First-principles data

At the HSE06+SOC level, conduction electrons in InMgS4Y (space group #74) shows a Seebeck coefficient S at room temperature and doping concentration 1e+18 cm⁻³ of -298 μV K⁻¹, a Seebeck coefficient S at room temperature and doping concentration 1e+19 cm⁻³ of -125 μV K⁻¹ and a Seebeck coefficient S at room temperature and doping concentration 1e+20 cm⁻³ of -34 μV K⁻¹.